[AMSET without the carriers' screening of phonons (r2SCAN's bands fitted to HSE06's, with spin-orbit coupling)] orthorhombic BaCu2SnSe4 (CBTSe) (space group Ama2): ratio of POP to total scattering rate for holes in the pristine crystal at T = 300 K = 99 %, thermoelectric power factor (PF) anisotropy ratio, best/worst axis, with hole doping optimized for the best axis (AMSET, T = 300 K) = 1.6, maximum p-type power factor along the best axis at 300 K from AMSET = 9.3 μW/(cm K²), p-type conductivity at p = 10¹⁹ cm⁻³ and 300 K (AMSET) = 38 S/cm, AMSET carrier mobility at a p-type doping level of 10¹⁹ cm⁻³ and T = 300 K = 24 cm²/(V s)